DFT-r2SCAN run on Ni3Cu2Pt (C2/m, No. 12) finished: mean distance from Pt to its 12 nearest neighbours = 2.554 Å, mean distance from Cu to its 12 nearest neighbours = 2.550 Å